HSE run on Cu3PSe4 (Pmn21), (100) surface, ending in half a plane of Cu2Se2 over CuPSe2, from the bulk band edges finished: surface ionization potential (IP) = 5.99 eV
HSE run on KCuS (Pnma), (001) surface, 9.3 Å film finished: surface ionization potential (IP) = 4.48 eV
HSE run on monoclinic dysprosium(III) oxide, (20-1) facet, O termination above O and 2 Dy, from the bulk band edges (remark: 4f levels left out) finished: surface ionization potential (IP) = 7.23 eV
r²SCAN run on CoSb2-type rhodium diphosphide, (010) facet, P termination above Rh, from the bulk band edges finished: surface ionization potential (IP) = 5.59 eV
r2SCAN+rVV10 run on SrAg2SnSe2S2 (C2), (001) facet, half a plane of Sr termination above Se, Ag and SnS, from the bulk band edges finished: surface ionization potential (IP) = 3.57 eV
r²SCAN run on TaNbO5 (Cc), (20-1) facet, half a plane of O termination above Nb and 2 O, from the bulk band edges finished: surface ionization potential (IP) = 9.02 eV
r2SCAN+U run on CaV3O7 (Pnma), (100) surface, ending in Ca over 2 O, O and 2 V, from the bulk band edges finished: surface ionization potential (IP) = 3.28 eV
r²SCAN run on SrSeO3 (strontium selenite) (Pnma), (100) facet, slab thickness = 12.5 Å finished: surface ionization potential (IP) = 5.78 eV
r2SCAN+U run on Ba4MnSn3O12 (Im-3m), (110) facet, half a plane of O termination above Ba2Sn2O2, from the bulk band edges finished: surface ionization potential (IP) = 6.71 eV
r2SCAN+rVV10 run on CsYSe2 (R-3m), (10-14) surface finished: surface ionization potential (IP) = 4.53 eV
r2SCAN+U+rVV10 run on Cs3CoCl5 (I4/mcm), (110) facet, Cs termination above 2 Cl, from the bulk band edges finished: surface ionization potential (IP) = 6.05 eV
r2SCAN+rVV10 run on Cs2Pd3SnSe6 (R-3m), (0001) facet finished: surface ionization potential (IP) = 3.26 eV
HSE run on C12H12CdN12 (P-1), (101) facet, half a plane of N termination above C, half a plane of N and C, from the bulk band edges finished: surface ionization potential (IP) = 7.17 eV
HSE run on monoclinic manganese(II) metavanadate, (10-1) facet, O termination above O and VO, from the bulk band edges finished: surface ionization potential (IP) = 6.94 eV
HISS+SOC run on AuAsO3 (C2/m), (100) facet, slab thickness = 7.3 Å finished: surface ionization potential (IP) = 6.64 eV
MVS run on CaHgBr2 (R-3m), (11-20) facet, slab thickness = 4.1 Å finished: surface ionization potential (IP) = 5.21 eV
HSE run on SnGe2Si (I-42d), (101) surface, ending in Sn over Ge, from the bulk band edges finished: surface ionization potential (IP) = 4.43 eV
HSE run on Ag2ScGaSe4 (I-4), (110) facet, Se termination above AgSc, from the bulk band edges finished: surface ionization potential (IP) = 7.27 eV
DFT-LDA run on CaMgGe (Pnma), (001) facet, slab thickness = 16.6 Å finished: surface ionization potential (IP) = 2.52 eV
r2SCAN+rVV10 run on Ag3CuIn4Te8 (P-4), (110) facet, Te termination above Ag2In2Te2, from the bulk band edges finished: surface ionization potential (IP) = 5.08 eV
HSE run on MgH2Se2O8 (P2_1/c), (010) facet, half a plane of O termination above Se, O, half a plane of O, O, H, Mg, H, O, 2 O, O, Se, Se, O, 2 O and O, from the bulk band edges finished: surface ionization potential (IP) = 11.12 eV
r2SCAN+rVV10 run on BaLa2S4 (Pnma), (102) facet, BaS termination above Ba, from the bulk band edges finished: surface ionization potential (IP) = 4.84 eV
HSE run on Rb2ZrMo3O12 (C2/c), (100) facet, O termination above O and Rb, from the bulk band edges finished: surface ionization potential (IP) = 8.16 eV
r2SCAN+U run on VO (Pmmn), (101) surface, ending in VO over VO, from the bulk band edges finished: surface ionization potential (IP) = 2.22 eV
TASK run on Mo2Te3Se, sheet (remark: doubtful) finished: ionization potential (IP) = 4.71 eV
DFT-LDA run on Mo3S2SeTe3 (Cm), sheet, 1 layer (remark: doubtful) finished: surface ionization potential (IP) = 5.53 eV
r²SCAN run on BeAl2GeN4 (I-42m), (102) facet finished: surface ionization potential (IP) = 5.34 eV
r2SCAN+rVV10 run on AgMg2GaSe4 (I-42m), (110) facet, Se termination above 2 Mg, from the bulk band edges finished: surface ionization potential (IP) = 6.09 eV
r²SCAN run on CsOH·2H2O (Pca2_1), (110) facet, 2 H (out of OH2) termination above OH3 (out of O2H4), half a plane of H, OH (out of O2H4), O (out of OH2) and OH, from the bulk band edges finished: surface ionization potential (IP) = 5.69 eV
HSE run on NaBC4O8 (NaBOB) (Cmcm), (101) facet, half a plane of O termination above half a plane of O, half a plane of C, half a plane of NaB, half a plane of C, half a plane of O, half a plane of O and 2 O, from the bulk band edges finished: surface ionization potential (IP) = 8.99 eV
r²SCAN run on SnSSe (F-43m), (001) surface, 10.6 Å film finished: surface ionization potential (IP) = 5.93 eV
HSE run on Ba3ZnO4 (R-3c), (10-11) facet, half a plane of BaZnO termination above Ba, from the bulk band edges finished: surface ionization potential (IP) = 4.02 eV